Calculated properties

crystal & symmetry & method & cell volume [Å³] & number of formula units Z \\
\hline
trigonal RbNaAg2Te2 & No. 164 & HSE06 hybrid DFT & 182.0 & 1 \\